Simulation summary

GFN1-xTB (tight binding) run on Al3P2As (P-3m1) finished: unit cell volume = 102.0 Å³, number of atoms in the cell = 6, volume per atom = 17.00 Å³
r²SCAN run on ZrNbNi2 (Pmma) finished: unit cell volume (8 atoms) = 123.8 Å³
r2SCAN+rVV10 run on BiTe2 (C2/m) finished: unit cell volume (Z = 8) = 846.7 Å³
GFN1-xTB (tight binding) run on Ga5NPAs3 (Cm) finished: unit cell volume (20 atoms) = 420.4 Å³
PBE+U run on Mg8GdIn4 (C2/m) finished: unit cell volume = 620.4 Å³, number of atoms in the cell = 26, volume per atom = 23.86 Å³
TM run on Zr4CO3 (Pm-3m) finished: unit cell volume (8 atoms) = 97.57 Å³
r²SCAN run on WRu3 (Pm-3m) finished: unit cell volume = 56.58 Å³, number of formula units Z = 1
GGA-PBE run on YCo12B6 (R-3m) finished: unit cell volume (hexagonal axes) = 563.7 Å³, number of atoms in the cell = 57, volume per atom = 9.890 Å³
optB88-vdW run on MgLaAg2Al (I-4m2) finished: unit cell volume (Z = 2) = 227.0 Å³
r2SCAN+rVV10 run on Sc2Sb3Te3I9 (P31m) finished: unit cell volume = 639.2 Å³, number of formula units Z = 1, volume per atom = 37.60 Å³
GGA-PBEsol run on K2BrCl (P-6m2) finished: unit cell volume (4 atoms) = 163.0 Å³
GGA-PBEsol run on SrCa3As2H2 (Fmmm) finished: unit cell volume (32 atoms) = 717.2 Å³